Simulation summary

* CaMn7O12 (Im-3), at 300 K: r2SCAN+U (remark: metallic, and in good metals electrons carry most of the heat; the lattice part leaves out scattering by electrons, so may be too high) phonon thermal conductivity of the isotopically pure crystal 4.4 W/mK, CV/V 3.23 MJ/(m³ K), anharmonic linewidth/frequency (heat-capacity-weighted, %) 3.5, 100 × F_cubic/F_harmonic at classical thermal displacements 15